DFT results

## RuPd3Pt4 in I4/mmm
r²SCAN + SOC results
magnetic anisotropy constant: 1.74 MJ/m³
magnetic anisotropy energy: 1.3 meV per magnetic atom

## Cs2TcI2Br4 in I4/mmm
r²SCAN + SOC results
magnetic anisotropy constant: -1.00 MJ/m³
magnetic anisotropy energy: -2.0 meV per magnetic atom

## CrFe3Ir12 in P4/mmm
r²SCAN + SOC results
magnetic anisotropy constant: -14.4 MJ/m³
magnetic anisotropy energy: -5.0 meV per magnetic atom
spin magnetisation: 0.13 T

## Fe5Co in C2/m
r²SCAN + SOC results
magnetic anisotropy constant: 0.13 MJ/m³
magnetic anisotropy energy: 0.0093 meV per magnetic atom
magnetic anisotropy field: 0.13 T
magnetic hardness parameter: 0.16
bound on the energy product: 246 kJ/m³
spin magnetisation: 2.52 T

## Ni3CoSe2S2 in Cmm2
r²SCAN + SOC results
magnetic anisotropy constant: 0.19 MJ/m³
magnetic anisotropy energy: 0.17 meV per magnetic atom
spin magnetisation: 0.13 T

## KTlRhF6 in P312
r²SCAN + SOC results
magnetic anisotropy constant: -0.59 MJ/m³
magnetic anisotropy energy: -0.60 meV per magnetic atom

## FePdAl2 in P4/mmm
r²SCAN + SOC results
magnetic anisotropy constant: 0.50 MJ/m³
magnetic anisotropy energy: 0.16 meV per magnetic atom

## Rb3CaMn2Br9 in P-3m1
r²SCAN + SOC results
magnetic anisotropy constant: -0.0048 MJ/m³
magnetic anisotropy energy: -0.0072 meV per magnetic atom

## 6H-Ba3InRu2O9
r²SCAN + SOC results
magnetic anisotropy constant: -3.49 MJ/m³
magnetic anisotropy energy: -2.3 meV per magnetic atom

## C16H24Mn2N2O10 in P-1
r²SCAN + SOC results
magnetic anisotropy constant: 0.0052 MJ/m³
magnetic anisotropy energy: 0.0077 meV per magnetic atom

## FeRh5Zn2 in I4/mmm
r²SCAN + SOC results
magnetic anisotropy constant: -1.15 MJ/m³
magnetic anisotropy energy: -0.77 meV per magnetic atom

## Mn5GeSi2 in Amm2
r²SCAN + SOC results
magnetic anisotropy constant: 0.31 MJ/m³
magnetic anisotropy energy: 0.040 meV per magnetic atom
magnetic anisotropy field: 0.48 T
magnetic hardness parameter: 0.39
bound on the energy product: 427 kJ/m³
spin magnetisation: 1.60 T

## MnTa3S6 in P6322
r²SCAN + SOC results
magnetic anisotropy constant: -0.34 MJ/m³
magnetic anisotropy energy: -0.39 meV per magnetic atom
spin magnetisation: 0.27 T

## hauerite (MnS2) in Pa-3
r²SCAN + SOC results
magnetic anisotropy constant: 0.099 MJ/m³
magnetic anisotropy energy: 0.034 meV per magnetic atom

## CaCr(PO4)2 in C2/m
r²SCAN + SOC results
magnetic anisotropy constant: 0.17 MJ/m³
magnetic anisotropy energy: 0.15 meV per magnetic atom
spin magnetisation: 0.17 T

## Ti2VPd in P4_2/mmc
r²SCAN + SOC results
magnetic anisotropy constant: -0.26 MJ/m³
magnetic anisotropy energy: -0.10 meV per magnetic atom

## Li2CrCl4 in C2/m
r²SCAN + SOC results
magnetic anisotropy constant: 0.38 MJ/m³
magnetic anisotropy energy: 0.33 meV per magnetic atom

## CuCrZrS4 in Cm
r²SCAN + SOC results
magnetic anisotropy constant: 0.042 MJ/m³
magnetic anisotropy energy: 0.036 meV per magnetic atom

## AcMnO4 in I4_1/amd
r²SCAN + SOC results
magnetic anisotropy constant: 0.28 MJ/m³
magnetic anisotropy energy: 0.17 meV per magnetic atom

## GeV4Se8 in I-4m2
r²SCAN + SOC results
magnetic anisotropy constant: 0.12 MJ/m³
magnetic anisotropy field: 0.97 T
magnetic hardness parameter: 1.23
bound on the energy product: 20 kJ/m³
spin magnetisation: 0.32 T

## TiVSe4 in P2/m
r²SCAN + SOC results
magnetic anisotropy constant: 0.19 MJ/m³
magnetic anisotropy energy: 0.15 meV per magnetic atom
spin magnetisation: 0.11 T

## Zr2VNi in P4/mmm
r²SCAN + SOC results
magnetic anisotropy constant: 0.28 MJ/m³
magnetic anisotropy energy: 0.12 meV per magnetic atom

## Zr2Fe2Co15 in R-3m
r²SCAN + SOC results
magnetic anisotropy constant: 1.48 MJ/m³
magnetic anisotropy energy: 0.13 meV per magnetic atom
magnetic anisotropy field: 2.5 T
magnetic hardness parameter: 0.93
bound on the energy product: 430 kJ/m³
spin magnetisation: 1.47 T

## Fe5IrPt2 in I4/mmm
r²SCAN + SOC results
magnetic anisotropy constant: 10.5 MJ/m³
magnetic anisotropy energy: 1.4 meV per magnetic atom
magnetic anisotropy field: 14 T
magnetic hardness parameter: 1.95
bound on the energy product: 691 kJ/m³
spin magnetisation: 1.86 T

## C12H9ClMnN8 in P-1
r²SCAN + SOC results
magnetic anisotropy constant: 0.012 MJ/m³
magnetic anisotropy energy: 0.025 meV per magnetic atom

## NbV2As3 in Pmc2_1
r²SCAN + SOC results
magnetic anisotropy constant: 0.26 MJ/m³
magnetic anisotropy energy: 0.079 meV per magnetic atom

## Cu3Mn3Se8 in R-3m
r²SCAN + SOC results
magnetic anisotropy constant: 0.27 MJ/m³
magnetic anisotropy energy: 0.16 meV per magnetic atom
magnetic anisotropy field: 1.8 T
magnetic hardness parameter: 1.56
bound on the energy product: 28 kJ/m³
spin magnetisation: 0.38 T

## Na3Ca2RhO6 in C2/m
r²SCAN + SOC results
magnetic anisotropy constant: 0.27 MJ/m³
magnetic anisotropy energy: 0.25 meV per magnetic atom

## CaMn(SeO4)2 in I-4m2
r²SCAN + SOC results
magnetic anisotropy constant: 0.016 MJ/m³
magnetic anisotropy energy: 0.015 meV per magnetic atom

## FeRh5Pd2 in I4/mmm
r²SCAN + SOC results
magnetic anisotropy constant: 0.22 MJ/m³
magnetic anisotropy energy: 0.15 meV per magnetic atom
magnetic anisotropy field: 0.96 T
magnetic hardness parameter: 0.92
bound on the energy product: 64 kJ/m³
spin magnetisation: 0.57 T

## Zr2MnCoIr2Al2 in P-4m2
r²SCAN + SOC results
magnetic anisotropy constant: -4.18 MJ/m³
magnetic anisotropy energy: -1.6 meV per magnetic atom
spin magnetisation: 0.19 T

## MnC12N4H8Se2Cl2 in P-1
r²SCAN + SOC results
magnetic anisotropy constant: 0.057 MJ/m³
magnetic anisotropy energy: 0.12 meV per magnetic atom